First-principles data

crystal; symmetry; case; theory; result
L12 Ni3Ga; -; -; AM05; lowest zone-centre optic mode frequency (negative when imaginary) 185.0 cm-1
Hg2SnGeP4; I-4; -; PET-OMat-S (machine-learned potential); lowest zone-centre optic mode frequency (negative when imaginary) 34.84 cm-1
PtNO2F6; Cmmm; -; rVV10; lowest zone-centre optic mode frequency (negative when imaginary) -25.88 cm-1
Bi2Se2IBr; Pm; +2.4% [001] uniaxial strain, lateral dimensions fixed; LDA; lowest zone-centre optic mode frequency (negative when imaginary) 39.00 cm-1
Cs3KH4O4; P1; -; PBEsol; "lowest zone-centre optic mode frequency (negative when imaginary) 46.32 cm-1; average high-frequency dielectric constant 2.978; isotropically averaged refractive index n(λ → ∞) 1.726"
Sc3Ni2Cd; P4/mmm; -; HSE06; lowest zone-centre optic mode frequency (negative when imaginary) 78.56 cm-1
Sc3CdGa2; P4/mmm; -; r²SCAN; lowest zone-centre optic mode frequency (negative when imaginary) 91.07 cm-1
Cr2Ta2C3; C2/m; +1% isotropic strain within the (010) plane; PBEsol; lowest zone-centre optic mode frequency (negative when imaginary) 128.9 cm-1
AuAgIn4; P2/m; at the lattice parameters of AuAgSn4; PBEsol; lowest zone-centre optic mode frequency (negative when imaginary) 48.29 cm-1
zinc orthosilicate (Zn2SiO4); I-42m; -; MACE-MPA-0 (machine-learned potential); lowest zone-centre optic mode frequency (negative when imaginary) 132.6 cm-1
Fe3CoPt4; P4/mmm; -; PET-OMat-S (machine-learned potential); lowest zone-centre optic mode frequency (negative when imaginary) 51.88 cm-1
RbScO2; I-42d; at a pressure of 3 GPa; r²SCAN; "lowest zone-centre optic mode frequency (negative when imaginary) 86.70 cm-1; average high-frequency dielectric constant 3.127; isotropically averaged refractive index n(λ → ∞) 1.768; birefringence n∥ − n⊥ relative to the optic axis -0.048"